Simulation summary

With r²SCAN+rVV10, we obtain for BaAgAs (P-6m2) a 11 component of the elastic stiffness tensor in Voigt notation of 117 GPa, a 12 component of the elastic stiffness tensor in Voigt notation of 43.6 GPa, a 13 component of the elastic stiffness tensor in Voigt notation of 21.6 GPa, a 33 component of the elastic stiffness tensor in Voigt notation of 85.0 GPa and a 44 component of the elastic stiffness tensor in Voigt notation of 24.4 GPa.